Simulation summary

PET-OMat-S (machine-learned potential) run on TaRh2Cu (P4/mmm, no. 123) finished: volume of the unit cell (Z = 1) = 57.37 Å³
r2SCAN meta-GGA run on SrLa3Ni (Pm-3m, no. 221) finished: volume of the unit cell (Z = 1) = 187.0 Å³